Formula & Symmetry & Case & Functional & Result \\
\hline
AlAs$_2$Sb & Cm & - & HISS & calculated energy band gap 0.00 eV \\
Cl$_3$H$_6$O$_6$Rb$_3$Te & R-3c & - & r2SCAN & ΔE$_{hull}$ 0.0 meV atom⁻¹; cohesive energy (E$_{coh}$) 3.49 eV per atom; density ρ 3.03 g/cm3; DFT+SOC formation energy -1.406 eV per atom \\
Zr2TiPt4Sb4 & I-42m & - & r2SCAN & electron density-of-states effective mass 0.40 m_0; effective density of states for electrons at T = 300 K 6.3e+18 per cm³; ΔE to next CB 0.16 eV; hole effective mass 0.49 m_0; valence band DOS mass 1.5 m_0; 300 K effective density of valence-band states N$_V$ 4.8e+19 per cm³ \\
ordered W$_{0.5}$Mo$_{0.5}$Se$_2$ & P-6m2 & selenium vacancy ($\mathrm{V_{Se}}$), site 2g at 0 0 0.37, in the growth that favours it most & r²SCAN+rVV10 with HSE06 band edges & formation energy with the Fermi level at midgap 2.16 eV \\